Calculated properties

At the hybrid DFT (HSE06) level, Sr2La4Mg2RuO12 in I4/mmm shows a calculated bandgap energy of 0.00 eV.
According to hybrid DFT (HSE06), La3Mg2Nb3O14 in P1 has a calculated bandgap energy of 4.66 eV.
According to hybrid DFT (HSE06), CdCrF6 in R-3 (same cell size and shape as CdMoF6) has a calculated bandgap energy of 3.23 eV.
At the HISS level, ZnCdMnNbO6 in P1 (alternating spin-up and spin-down (001) planes) shows a calculated bandgap energy of 4.10 eV.